r²SCAN+rVV10 run on AgInTe2(110)/Si(110) finished: work of separation W_sep = 1.39 J/m2, shortest film–substrate distance = 2.42 Å, interfacial dipole = -0.488 eV
r²SCAN+rVV10 run on SmRh(111)/AlSb(111)B, coincidence cell 2 (remark: this method failed a lab check: work of separation) finished: work of separation W_sep = 2.72 J/m2
r²SCAN+rVV10 run on VRh3(111)/YPt2(111) finished: work of separation W_sep = 4.21 J/m2, shortest film–substrate distance = 2.50 Å, contact potential Vc = 1.29 eV
r²SCAN+rVV10 run on Pb(111) coating on tugarinovite-structured WO2(111) finished: work of separation W_sep = 0.79 J/m2, adhesion work (no more than twice the surface energy of the metal) = 0.79 J/m2, contact angle (CA) = 47 deg, interfacial separation = 2.20 Å
r²SCAN+rVV10 run on I4/mmm In(101) on Pnma GeS(100) (remark: this method failed a lab check: work of separation) finished: work of separation W_sep = 0.52 J/m2
r²SCAN+rVV10 run on Rh(111) coating on ZrO2(−111) (baddeleyite type) (remark: this method failed a lab check: a work of adhesion's change between two substrates) finished: work of separation W_sep = 1.46 J/m2, adhesion work (no more than twice the surface energy of the metal) = 1.46 J/m2, contact angle (CA) = 117 deg
r²SCAN+rVV10 run on CuCl(111)A/SnSe2(0001) finished: work of separation W_sep = 0.52 J/m2, shortest film–substrate distance = 2.32 Å, interfacial dipole = -0.64 eV
r²SCAN+rVV10 run on Nb2AlC(0001)/SiSe2(100) (remark: this method failed a lab check: work of separation) finished: work of separation W_sep = 2.56 J/m2
r²SCAN+rVV10 run on I-42d SiO2(110) on P42/mnm GeO2(100) finished: work of separation W_sep = 1.25 J/m2, shortest film–substrate distance = 1.69 Å, interfacial dipole = 0.10 eV
r²SCAN+rVV10 run on NaCl(100)/Li2S(110), coincidence cell 2 finished: work of separation W_sep = 0.241 J/m2, shortest film–substrate distance = 2.67 Å, interfacial dipole = -1.04 eV
r²SCAN+rVV10 run on Cu(111) on AlF3(10−10) (rhombohedral trifluoride structure) (remark: this method failed a lab check: a work of adhesion's change between two substrates) finished: work of separation W_sep = 0.220 J/m2, adhesion work (no more than twice the surface energy of the metal) = 0.220 J/m2, contact angle (CA) = 152 deg
r²SCAN+rVV10 run on TaN(10-10) (P-6m2)/CuScO2(10-10) (remark: this method failed a lab check: work of separation) finished: work of separation W_sep = 0.749 J/m2
r²SCAN+rVV10 run on SiO2(001) (I-42d)/Sr4P2O(001) finished: work of separation W_sep = 3.04 J/m2, shortest film–substrate distance = 2.18 Å, interfacial dipole = 2.24 eV
r²SCAN+rVV10 run on Mo2GaC(0001)/TlBiTe2(0001) (remark: this method failed a lab check: work of separation) finished: work of separation W_sep = 2.17 J/m2
r²SCAN+rVV10 run on TiSe2(0001)/VB(010) finished: work of separation W_sep = 2.40 J/m2, shortest film–substrate distance = 2.39 Å, contact potential Vc = 1.51 eV
r²SCAN+rVV10 run on CuAl2(110)/monoclinic MoO2(010) finished: work of separation W_sep = 2.50 J/m2, shortest film–substrate distance = 1.81 Å, contact potential Vc = -1.59 eV
r²SCAN+rVV10 run on Pb(001) coating on wurtzite-structured ZnO(10−10) (remark: this method failed a lab check: a work of adhesion's change between two substrates) finished: work of separation W_sep = 0.77 J/m2, adhesion work (no more than twice the surface energy of the metal) = 0.77 J/m2, contact angle (CA) = 49 deg
r²SCAN+rVV10 run on I-42d ZnSnSb2(100) on F-43m InSb(100), fit 2 finished: ideal work of separation = 1.42 J/m2, shortest cross-interface distance d_min = 2.63 Å
r²SCAN+rVV10 run on Fm-3m K2S(111) on Pnnm FeAs2(010) finished: work of separation W_sep = 0.296 J/m2, shortest film–substrate distance = 3.37 Å, interfacial dipole = -1.98 eV
r²SCAN+rVV10 run on F-43m BP(110) on Imma Zn2SnO4(100) [spinel (110)] finished: work of separation W_sep = 1.81 J/m2, shortest film–substrate distance = 1.54 Å, interfacial dipole = 0.01 eV
r²SCAN+rVV10 run on P6/mmm NbAu2(11-20) on Pm-3m Ti3InN(100) finished: work of separation W_sep = 3.58 J/m2, shortest film–substrate distance = 2.14 Å, contact potential Vc = 1.31 eV
r²SCAN+rVV10 run on KCl(110)/Zn2SnO4(100) [spinel (110)], coincidence cell 2 finished: work of separation W_sep = 1.08 J/m2, shortest film–substrate distance = 2.30 Å, interfacial dipole = -1.46 eV
r²SCAN+rVV10 run on ZnTe(110)/YNiSb(110) finished: work of separation W_sep = 1.57 J/m2, shortest film–substrate distance = 2.63 Å, interfacial dipole = 0.447 eV
r²SCAN+rVV10 run on YbHg(111)/Au(111) finished: work of separation W_sep = 2.43 J/m2, shortest film–substrate distance = 2.83 Å, contact potential Vc = -2.62 eV